Simulation summary

r²SCAN run on LuCuZnS3 in R3m finished: theoretical energy gap = 1.55 eV